First-principles data

[r2SCAN shifted to the HSE06 gap + SOC] Lu2PoO2 (I4/mmm, No. 139): theoretical onset above band gap = 0.79 eV, onset of direct absorption at 10 per μm = 2.51 eV, direct absorption at 589 nm = 5.5 per μm, efficiency of an ideal solar cell 0.5 μm thick by direct absorption = 10.6 %
[DFT (PBEsol)] SrBiF5 (strontium bismuth fluoride) (C2/c, No. 15): mean electronic relative permittivity = 3.019, long-wavelength refractive index (mean over directions) = 1.738
[DFT (r2SCAN)] intermetallic HfTi2Al (Cmcm, No. 63): field gradient Vzz (Hf) = -6.73 ×10²¹ V/m², field gradient's asymmetry (Hf) = 0.63, quadrupole coupling size (Hf) = 548 MHz, highest NQR line (Hf) = 113 MHz, field gradient Vzz (Ti) = -2.24 ×10²¹ V/m², field gradient's asymmetry (Ti) = 0.48
[DFT (PBEsol)] V4Au2CN (P-3m1, No. 164): bulk modulus = 220 GPa
[DFT (r2SCAN)] intermetallic Pt2FeAl (P4/mmm, No. 123): reflectance (450 nm) = 59 %, reflectance (550 nm) = 64 %, reflectance (633 nm) = 64 %, reflectance (650 nm) = 65 %
[dielectric-dependent PBE0] MoS2 monolayer–a-Zr0.8Er0.2O1.9 interface (remark: a learned potential made the glass; this method failed its lab check; 4f levels left out): theoretical insulator gap = 5.592 eV
[hybrid DFT (HSE06)] spinel ZnGa2O4 (Fd-3m), at 1.5 GPa: theoretical band gap = 4.41 eV
[DFT (PBEsol)] lead dibromide (Fm-3m, No. 225): lowest optical phonon at the zone centre (negative if imaginary) = 56.84 cm⁻¹